Task: estimate the HSE06 result for Mo2S4Te6W3 (space group P1).
Answer: computed minimum direct energy gap 1.57 eV

Task: estimate the HSE06 result for CuMnO8P2 (space group P1).
Answer: computed minimum direct energy gap 1.22 eV

Task: estimate the r²SCAN result for Zn2Sc2O5 (space group Pca21).
Answer: computed minimum direct energy gap 1.73 eV

Task: estimate the HSE06 result for C2H8AuClN4S2 (space group C2/c).
Answer: computed minimum direct energy gap 3.95 eV, computed fundamental gap including spin–orbit effects 3.73 eV and computed smallest direct gap including spin–orbit coupling (SOC) 3.73 eV